Computed values

Sc₅Ir₄Al (P4/mmm, #123) | r2SCAN | CIELAB lightness: 77 | CIE a*: 3 | CIELAB yellow-blue coordinate b*: 12 | CIELAB chroma C*: 13
Ba₂PbTe₃ (Immm, #71) | r2SCAN+rVV10 | first-neighbor distance r(Pb–Te): 3.32 Å | first-neighbor distance r(Ba–Te): 3.43 Å